Simulation summary

r²SCAN+rVV10 gives Mg2MnSe3 (space group Imm2) (at T = 300 K) a lattice thermal conductivity κ_L of 14 W m⁻¹ K⁻¹, a phonon thermal conductivity of the isotopically pure crystal of 15 W m⁻¹ K⁻¹, a lattice thermal conductivity at a grain size of 100 nm of 6.5 W m⁻¹ K⁻¹, a lattice thermal diffusivity α_L of 9.5 mm²/s, a C_V/V of 1.50 MJ/(m³ K) and a heat-capacity-weighted anharmonic linewidth-to-frequency ratio in percent of 0.98.
DFT (r2SCAN) predicts that V9S8 (space group P1) (at T = 300 K) has a lattice thermal conductivity κ_L of 8.3 W m⁻¹ K⁻¹, a phonon thermal conductivity of the isotopically pure crystal of 8.3 W m⁻¹ K⁻¹, a lattice thermal conductivity at a grain size of 100 nm of 4.7 W m⁻¹ K⁻¹, a lattice thermal diffusivity α_L of 3.7 mm²/s, a C_V/V of 2.21 MJ/(m³ K) and a heat-capacity-weighted anharmonic linewidth-to-frequency ratio in percent of 0.65.
DFT (r2SCAN) gives Bi2Ti4O11 (space group C2/c) (at 300 K) a lattice thermal conductivity κ_L of 2.6 W m⁻¹ K⁻¹, a phonon thermal conductivity of the isotopically pure crystal of 2.6 W m⁻¹ K⁻¹, a lattice thermal conductivity at a grain size of 100 nm of 2.3 W m⁻¹ K⁻¹, a lattice thermal diffusivity α_L of 1.0 mm²/s, a C_V/V of 2.60 MJ/(m³ K) and a heat-capacity-weighted anharmonic linewidth-to-frequency ratio in percent of 4.1.
r²SCAN+rVV10 predicts that MgCdSeS (space group R3m) (at 300 K) has a lattice thermal conductivity κ_L of 8.5 W m⁻¹ K⁻¹, a phonon thermal conductivity of the isotopically pure crystal of 8.7 W m⁻¹ K⁻¹, a lattice thermal conductivity at a grain size of 100 nm of 5.3 W m⁻¹ K⁻¹, a lattice thermal diffusivity α_L of 5.6 mm²/s, a C_V/V of 1.51 MJ/(m³ K) and a heat-capacity-weighted anharmonic linewidth-to-frequency ratio in percent of 1.5.